Simulation summary

## ZnAlSbTe (R3m)
DFT-HSE06 results
largest principal value of the lattice thermal conductivity tensor at 300 K (HSE06): 16.05 W/mK